[r2SCAN+U] triclinic F₅Mn₃O in P1, #1: magnetization M = 1.00 μ_B/atom